Calculated properties

zinc-blende cadmium(II) telluride (F-43m); HSE; electronic contribution to the dielectric constant 7.04; index of refraction 2.65; birefringence Δn 0.000; reflectivity below the band gap 0.205; electronic contribution to the polarizability 11.1 Å³ per formula unit; vs expt.: electronic permittivity 7.3, refractive index 2.75 (at 1400 nm)
Ca2NiTiO6 (R-3); HSE; electronic contribution to the dielectric constant 7.26; index of refraction 2.69; birefringence Δn 0.018; reflectivity below the band gap 0.210; electronic contribution to the polarizability 17.0 Å³ per formula unit
tetragonal barium dioxide; r²SCAN; electronic contribution to the dielectric constant 3.36; wavenumber of the lowest optical phonon at the Γ point 169 cm^-1; maximum zone-center phonon frequency with LO-TO splitting 908 cm^-1
tripotassium hexafluorocobaltate (K3CoF6) (C2/m); HSE; electronic contribution to the dielectric constant 2.07; index of refraction 1.44; birefringence Δn 0.008; reflectivity below the band gap 0.032; electronic contribution to the polarizability 10.2 Å³ per formula unit
NdCu3Fe4O12 (Im-3); r²SCAN+U and HSE06; electronic contribution to the dielectric constant 7.64; lattice contribution to the permittivity ε_latt 13.5; index of refraction 2.76; birefringence Δn 0.000; reflectivity below the band gap 0.220; electronic contribution to the polarizability 33.3 Å³ per formula unit
rhombohedral La2NiMnO6 (R-3); PBEsol+U; electronic contribution to the dielectric constant 6.91; lattice contribution to the permittivity ε_latt 19.7; index of refraction 2.63; birefringence Δn 0.055; reflectivity below the band gap 0.201; electronic contribution to the polarizability 18.2 Å³ per formula unit
BaLaAgTe2Se (Cmcm); r²SCAN and r²SCAN+rVV10; electronic contribution to the dielectric constant 7.37; lattice contribution to the permittivity ε_latt 6.91; index of refraction 2.71; birefringence Δn 0.082; reflectivity below the band gap 0.213; electronic contribution to the polarizability 31.0 Å³ per formula unit
Ag2CrF8 (P-1); HSE; electronic contribution to the dielectric constant 4.20; index of refraction 2.05; birefringence Δn 0.678; reflectivity below the band gap 0.119; electronic contribution to the polarizability 17.2 Å³ per formula unit